Computed values

A vacancy on the Ag sublattice in lanthanum silver oxysulfide (#129) (under the most favorable growth conditions for the defect) was studied in r2SCAN with HSE06 band edges (remark: The perfect crystal gains by a distortion that a defect or a carrier set off in another calculation, so it is probably unstable at 0 K, and these numbers are for the undistorted form), where its formation energy at the VBM for charge state 0 equals 0.88 eV and its formation energy at the VBM for charge state -1 equals 0.90 eV.

LaScAs2 (#166) was studied in DFT-r2SCAN, where its L* equals 68, its CIE a* equals -1, its CIE b* equals 0.00 and its C* equals 1.